Computed values

Cr3B4 (space group Immm) by RPBE => volume of the unit cell 113.7 Å³, number of formula units Z 2, volume per atom 8.120 Å³
NaMn2AsS (space group P4mm, #99) by DFT (r2SCAN) => cell volume (Z = 1) 114.1 Å³
CoPtSi (space group F-43m, #216) by revTPSS => unit cell volume (Z = 4) 161.5 Å³, volume per atom 13.46 Å³
K2LaRuO6 (space group Fm-3m, #225) by SG4 => unit cell volume 604.8 Å³, number of atoms in the cell 40
Cd4Hg2Se2TeS3 (space group C2, #5) by Stillinger-Weber (force field) => volume of the conventional unit cell 655.1 Å³, number of atoms in the cell 24
vanadium phosphide (VP) (space group I41md, #109) by hybrid DFT (HSE06) => unit cell volume 102.0 Å³, number of formula units Z 4
CsReRuP2 (space group I-4m2, #119) by DFT-PBE => unit cell volume 238.0 Å³, number of atoms in the cell 10
Mg3O(OH)4 (space group P-3m1) by r2SCAN+rVV10 => volume of the unit cell 97.92 Å³, number of formula units Z 1
ZnIn2Te4 (space group I-4) by HSEsol => cell volume V 459.6 Å³, number of formula units Z 2, volume per atom 32.83 Å³
yttrium oxide (Y2O3) (space group C2/m, #12) by HISS => unit cell volume (10 atoms) 133.7 Å³, volume per atom 13.37 Å³
Mo2GeSn (space group R-3m) by DFT (r2SCAN) => cell volume V (hexagonal axes) 528.4 Å³, number of atoms in the cell 24, volume per atom 22.02 Å³
InBr2I (space group P63/mmc, #194) by PET-OMat-S (machine-learned potential) => conventional cell volume (Z = 2) 389.0 Å³, volume per atom 48.63 Å³
ScBN2 (space group Cmm2, #35) by r2SCAN+rVV10 => cell volume V 107.0 Å³, number of formula units Z 2
Fe3Ni8 (space group C2/m) by DFT (r2SCAN) => unit cell volume 239.1 Å³, number of formula units Z 2
MgSn2O3 (space group C2/m, #12) by HSE06+D3 => conventional cell volume 402.3 Å³, number of formula units Z 4
In3FeO6 (space group Pc) by PBE+U => volume of the conventional unit cell (20 atoms) 251.0 Å³
PtAuAl4 (space group P4/mmm, #123) by DFT (LDA) => cell volume 103.8 Å³, number of atoms in the cell 6
Hg2Ge2B4O11 (space group C2, #5) by DFT-PBE => unit cell volume 1461 Å³, number of atoms in the cell 38
Ag2MnTeO6 (space group Imm2, #44) by DFT-PBE => unit cell volume (Z = 4) 519.2 Å³, volume per atom 12.98 Å³
LaCoC (space group P21/c, #14) by DFT (r2SCAN) => unit cell volume (12 atoms) 187.0 Å³
Cd5S2Se3 (space group C2/m, #12) by DFT-PBE => volume of the conventional unit cell 445.6 Å³, number of atoms in the cell 20
Mg3TeSe2 (space group Imm2, #44) by r2SCAN+rVV10 => unit cell volume 339.5 Å³, number of atoms in the cell 12
Li3Cr4O8 (space group R-3m, #166) by PBE+U => cell volume (hexagonal axes, Z = 3) 442.8 Å³, volume per atom 9.840 Å³
Ta2BP (space group P63/mmc, #194) by DFT-PBEsol => cell volume V 109.8 Å³, number of atoms in the cell 8